DFT results

Within r²SCAN+rVV10, cubic SrF2 (111) deposited on trigonal La2O2Se (0001) is found to have a work of separation of 1.36 J m⁻², a shortest interatomic distance across the interface of 2.45 Å and an interface dipole of 0.152 eV.
Neutral Va_S in ZrSnS3 (No. 148) (S-rich) was studied in r²SCAN+rVV10, where its E_form equals 3.08 eV.
Ag2AuSn4 (No. 12) was studied in r2SCAN meta-GGA, where its shear elastic modulus equals 18.6 GPa, its modulus of elasticity equals 51.3 GPa, its Poisson's ratio σ equals 0.38, its density ρ equals 8.98 g/cm3, its bulk modulus B equals 67.9 GPa and its universal anisotropy factor AU equals 0.58.
Within r²SCAN+U and HSE06, BaMoF7 (P21/m) (remark: has imaginary modes) is found to have a high-frequency dielectric constant of 2.50, a refractive index of 1.58, a n_max − n_min of 0.034, a reflectance R (hν < Eg) of 0.051, a high-frequency polarizability α∞ of 10.3 Å³ per formula unit and a highest polar longitudinal optical phonon frequency of 667 cm⁻¹.